| Crystal | Symmetry | Method | Result |
|---|---|---|---|
| copper gallium chloride CuGaCl4 | P-42c | DFT-r2SCAN | entropy of lattice vibrations at 50 K 42.0 J/(mol K); entropy of lattice vibrations at 100 K 96.0 J/(mol K); entropy of lattice vibrations at 200 K 174.6 J/(mol K); entropy of lattice vibrations at 298 K 228.0 J/(mol K); entropy of lattice vibrations at 600 K 328.2 J/(mol K); entropy of lattice vibrations at 1000 K 403.8 J/(mol K) |
| La2Pd2Al intermetallic | C2/c | DFT-r2SCAN | E above hull 16 meV atom⁻¹; cohesion energy 4.76 eV atom⁻¹; electronic DOS g(EF) 0.64 per eV per atom; unrenormalized Sommerfeld coefficient γ0 7.55 mJ/(mol K²); mass per unit volume 7.40 g/cm^3 |
| La4CoSn intermetallic | C2/m | DFT-r2SCAN | E above hull 41 meV atom⁻¹; cohesion energy 4.32 eV atom⁻¹; electronic DOS g(EF) 0.71 per eV per atom; unrenormalized Sommerfeld coefficient γ0 9.96 mJ/(mol K²); mass per unit volume 6.76 g/cm^3; SOC-corrected formation energy -0.373 eV atom⁻¹ |
| Be2Si2As3P | C2 | DFT-r2SCAN | 300 K volume 18.50 A^3/atom; mass density at 300 K 3.70 g/cm^3; bulk modulus K0 in the static approximation 88 GPa; K(T = 0 K) 86 GPa; K(T = 300 K) 85 GPa; heat capacity Cp at 300 K 160.8 J/(mol K) |
| cobalt nitride Co2N | Pnnm | DFT-r2SCAN | entropy of lattice vibrations at 50 K 3.9 J/(mol K); entropy of lattice vibrations at 100 K 17.4 J/(mol K); entropy of lattice vibrations at 200 K 45.9 J/(mol K); entropy of lattice vibrations at 298 K 68.7 J/(mol K); entropy of lattice vibrations at 600 K 115.5 J/(mol K); entropy of lattice vibrations at 1000 K 152.7 J/(mol K) |
| rubidium cobalt oxide Rb3CoO2 | Pnma | DFT-r2SCAN | Cv (T = 50 K) 66.0 J/(mol K); Cv (T = 100 K) 104.4 J/(mol K); Cv (T = 200 K) 127.2 J/(mol K); Cv (T = 298 K) 136.2 J/(mol K); Cv (T = 600 K) 145.2 J/(mol K); Cv (T = 1000 K) 148.2 J/(mol K) |
| D0a Ni3Nb | - | DFT-r2SCAN | E above hull 0.0 meV atom⁻¹; cohesion energy 5.38 eV atom⁻¹; electronic DOS g(EF) 0.63 per eV per atom; unrenormalized Sommerfeld coefficient γ0 5.96 mJ/(mol K²); mass per unit volume 9.28 g/cm^3 |
| BaSr3Ni2 intermetallic | C2/m | r2SCAN+rVV10 | E above hull 51 meV atom⁻¹; cohesion energy 2.95 eV atom⁻¹; electronic DOS g(EF) 0.73 per eV per atom; unrenormalized Sommerfeld coefficient γ0 10.38 mJ/(mol K²); mass per unit volume 3.75 g/cm^3 |